Computed values

r2SCAN meta-GGA run on RhIrZnGe (F-43m), 193Ir Mössbauer spectrum finished: isomer shift (IS) at the Ir site relative to Ir metal = -1.18 mm/s, electric quadrupole splitting at the iridium nucleus = 0.00 mm/s
r2SCAN+rVV10 run on In2Bi (#139) finished: number of 5s electrons per indium atom in filled states = 1.4, centre of gravity of the occupied In 5s states with respect to the Fermi energy = -4.51 eV, number of 5p electrons per indium atom in filled states = 1.6, number of 6s electrons per bismuth atom in filled states = 1.8, centre of gravity of the occupied Bi 6s states with respect to the Fermi energy = -10.63 eV, number of 6p electrons per bismuth atom in filled states = 3.0
r2SCAN meta-GGA run on LaAs2 (#9), La 3d core level, reference: fcc lanthanum, in space group 225 finished: initial-state CLS = -0.69 eV
r2SCAN+rVV10 run on BaSrAuN (#63) finished: hole mass along the a-axis = 0.38 m_e, c-axis hole mass mh,c = 0.49 m_e, hole mass along the b-axis = 1.5 m_e
r2SCAN meta-GGA run on Na3H2Cl (#164) finished: principal EFG component Vzz at the H site = -0.023 ×10²¹ V/m², quadrupole asymmetry parameter for hydrogen = 0.00, magnitude of e²qQ/h at the H site = 0.0016 MHz, highest-frequency H NQR line = 0.0012 MHz, principal EFG component Vzz at the Cl site = 3.66 ×10²¹ V/m², quadrupole asymmetry parameter for chlorine = 0.00
r2SCAN with HSE06 band edges run on pretulite (ScPO4), N dopant on an O site (N_O) finished: (+/0) level relative to the valence band maximum = 1.37 eV, (+/0) level's depth below the conduction band minimum = 5.33 eV, (0/-) level relative to the valence band maximum = 2.57 eV, (0/-) level's depth below the conduction band minimum = 4.12 eV
r2SCAN+U+rVV10 run on CsPuVI6 (#149) finished: ΔE_hull = 62 meV/atom, crystallographic density Dx = 4.56 g/cm³, formation enthalpy with spin-orbit coupling = -1.215 eV/atom
r2SCAN and r2SCAN+rVV10 run on CdBeTe2 (Cm) finished: refractive index for polarisation parallel to the b-axis = 2.682, n for E ∥ (θ = 84° from z, φ = 0° from x) = 2.684, n for E ∥ (θ = 6° from z, φ = 180° from x) = 2.766
r2SCAN meta-GGA run on CrCoIr2 (Pmm2) finished: density of electronic states at εF = 0.73 per eV per atom
WC run on PbSiGe2 (Amm2), +0.8% uniaxial strain along [100] finished: DOS within ~0.2 eV of EF = 0.082 states/eV per atom
r2SCAN+U run on TlFe3(SO4)2(OH)6 (#166) finished: total magnetic moment per atom = 0.19 μ_B/atom
r2SCAN meta-GGA run on BaMg3Ir (#221), 193Ir Mössbauer spectrum finished: isomer shift (IS) at the Ir site relative to Ir metal = 0.56 mm/s, electric quadrupole splitting at the iridium nucleus = 0.00 mm/s
HSE06 hybrid DFT run on Fe2Rh2Pd3 (R3m) finished: DOS within ~0.2 eV of EF = 0.496 states/eV per atom, spin polarization around the Fermi energy = -40.53 %, maximum site-projected spin moment = 3.511 μB
r2SCAN+U run on Fr2KMo3F12 (#166) finished: ab-plane hole mass = 2.8 m_e
r2SCAN+U run on BiCr3(BO3)4 (#155) finished: total magnetic moment per atom = 0.45 μ_B/atom
r2SCAN + spin-orbit coupling run on Cs2(OH)At (#11) finished: hole-band spin splitting = 0.00 meV, k-linear spin-splitting coefficient of the valence band = 0.00 eV Å, spin-orbit-induced spin splitting in the conduction band = 0.00 meV, SOC-induced spin-splitting parameter α (conduction band) = 0.00 eV Å